Simulation summary

compound & space group & system & method & compression modulus [GPa] & experiment \\
\hline
SrGeS$_{3}$ & C2/m, no. 12 & - & r2SCAN+rVV10 & 41 & - \\
Heusler Rh2CuSn & Fm-3m & - & r2SCAN & 200 & - \\
La$_{3}$GeN & Cmcm, no. 63 & - & r2SCAN+rVV10 & 63 & - \\
Cr$_{9}$CoB$_{6}$ & I4/m, no. 87 & - & r2SCAN & 206 & - \\
C15 ZrMo2 & Fd-3m & - & rev-vdW-DF2 & 197 & bulk modulus 200.4 GPa \\
Ti$_{8}$Nb$_{2}$CrSb$_{5}$ & I422, no. 97 & - & r2SCAN & 123 & - \\
BeSnSb$_{2}$ & I$\bar{4}$2d, no. 122 & - & r2SCAN+rVV10 & 54 & - \\
MgSnF$_{4}$ & P$\bar{1}$, no. 2 & - & r2SCAN & 38 & - \\
phosphorus pentachloride & P2$_{1}$/c, no. 14 & - & rVV10 & 9 & - \\
La$_{4}$Ni$_{2}$C$_{5}$ & Pmm2, no. 25 & - & r2SCAN & 105 & - \\
HfRu$_{2}$PtIn$_{2}$ & P4/mmm, no. 123 & - & r2SCAN & 187 & - \\
CaGe(SO$_{4}$)$_{3}$ & R3c, no. 161 & - & r2SCAN & 71 & - \\
Na$_{2}$ZrS$_{3}$ & C2/m, no. 12 & - & r2SCAN+rVV10 & 50 & - \\
Ba2TiTaO6 & Fm-3m & - & PET-OMAD-S (machine-learned potential) & 169 & - \\
Y2Pd3Ge2 & C2/m & - & r2SCAN & 119 & - \\
Sc$_{8}$Mg & Fmmm, no. 69 & - & r2SCAN & 54 & - \\
Ti$_{5}$Cu$_{8}$Zn$_{3}$ & Pm$\bar{3}$m, no. 221 & - & r2SCAN & 142 & - \\
Hf2V2FeRuNi2 & Pmm2 & 1 + 1 superlattice & PET-OMat-S (machine-learned potential) & 174 & - \\
Ti$_{4}$NiGaN$_{2}$ & P$\bar{6}$m2, no. 187 & - & r2SCAN & 182 & - \\
Sc$_{2}$RhPdAl$_{4}$ & Amm2, no. 38 & - & r2SCAN & 115 & - \\
LaAuZn$_{2}$Ga & I$\bar{4}$m2, no. 119 & - & SevenNet-l3i5 (machine-learned potential) & 80 & - \\
Ca$_{2}$Pd$_{3}$ZnGa$_{4}$ & P$\bar{4}$m2, no. 115 & - & r2SCAN & 87 & - \\
Mg$_{5}$Ga$_{4}$Al$_{4}$ & I4/m, no. 87 & - & PBEsol & 57 & - \\
CuAl$_{3}$ & Pnma, no. 62 & - & r2SCAN & 103 & - \\